First-principles data

Within MACE-MPA-0 (machine-learned potential), Cs2Mg2Br3I3 (Pm) is found to have a unit cell volume of 392.8 Å³ and a number of formula units Z of 1.